Computed values

r2SCAN+rVV10 predicts that amorphous Si69Zr16Al15 oxide (remark: a learned potential made the glass; this method failed its lab check; its conductivities tend to be low) has a Allen-Feldman thermal conductivity at 300 K of 0.862 W/(m K) and a thermal diffusivity at 300 K of 0.459 mm²/s. r2SCAN+rVV10 predicts that a-HfO2-SiO2 (molar ratio 69:31) (remark: a learned potential made the glass; this method failed its lab check; its conductivities tend to be low) has a Allen-Feldman thermal conductivity at 300 K of 0.670 W/(m K) and a thermal diffusivity at 300 K of 0.293 mm²/s. r2SCAN+rVV10 gives a-S50Sb33Se10Ge7 (remark: a learned potential made the glass; this method failed its lab check; its conductivities tend to be low) a Allen-Feldman thermal conductivity at 300 K of 0.183 W/(m K) and a thermal diffusivity at 300 K of 0.136 mm²/s. r2SCAN+rVV10 predicts that a-Se55Te32Ge13 (remark: a learned potential made the glass; this method failed its lab check; its conductivities tend to be low) has a Allen-Feldman thermal conductivity at 300 K of 0.131 W/(m K) and a thermal diffusivity at 300 K of 0.107 mm²/s.